Computed values

NaBiSn2O6 [R3, no. 146] by WC (remark: doubtful: it includes the strain energy of another functional's geometry) => ΔHf -1.55 eV/atom